Calculated properties

compound	symmetry	method	polycrystalline shear wave velocity [km s⁻¹]	Debye temperature from elastic constants [K]
LaY4	Cmmm	DFT-r2SCAN	2.148	218.6
MgCd5S4Se2	Cm	DFT-PBEsol	1.855	211.6
K2Mg2SbBi	I-4m2	MACE-MPA-0 (machine-learned potential)	1.840	188.4
LaCo2SiAs	I4mm	DFT-PBEsol	3.139	412.1
AcInS2	P21/m	DFT-PBEsol	2.218	251.2
Zn2Ge2SbP3	C2	PET-OMat-S (machine-learned potential)	2.988	349.2
SnPb5C4Ge2	P1	PET-MAD-S 1.6 (machine-learned potential)	2.081	246.1